Computed values

* MoSb₂ (Cmc2₁): r²SCAN DOS at E_F with SOC 0.15 per eV per atom
* HfTiMn (Amm2): r²SCAN DOS at E_F with SOC 0.99 per eV per atom, cohesive energy per atom with spin-orbit coupling (SOC) 4.70 eV per atom
* RuPt2Al4 (R-3m): r²SCAN DOS at E_F with SOC 0.25 per eV per atom, cohesive energy per atom with spin-orbit coupling (SOC) 5.41 eV per atom
* TaV2Ir (P42/mmc): r²SCAN DOS at E_F with SOC 0.51 per eV per atom, cohesive energy per atom with spin-orbit coupling (SOC) 6.28 eV per atom
* NaTl₃Pa₂S₆ (C2/m): r2SCAN+rVV10 DOS at E_F with SOC 0.44 per eV per atom
* MnTaTe₄ (C2/m): r2SCAN+rVV10 DOS at E_F with SOC 0.37 per eV per atom
* LiPb₂IrO₆ (R3): r²SCAN DOS at E_F with SOC 0.38 per eV per atom
* Pt2InAl (Pmmm): r²SCAN DOS at E_F with SOC 0.26 per eV per atom
* Ni₂AuTe₃ (P3̄m1): r²SCAN DOS at E_F with SOC 0.34 per eV per atom
* ordered Ti₂Hg₀.₅Cd₀.₅N (P6̄m2): r²SCAN DOS at E_F with SOC 0.48 per eV per atom
* SrLaAgSn (F-43m): r²SCAN DOS at E_F with SOC 0.25 per eV per atom
* Ta₂CoAs (P2₁/m): r²SCAN DOS at E_F with SOC 0.46 per eV per atom